{"compound": "Ti3Co4Ag", "space_group": "P3m1", "method": "EAM (force field)", "compression modulus [GPa]": 138}